Calculated properties

We ran r2SCAN meta-GGA on PuPd (space group Pnma, no. 62) and found that its cell volume (8 atoms) is 187.1 Å³.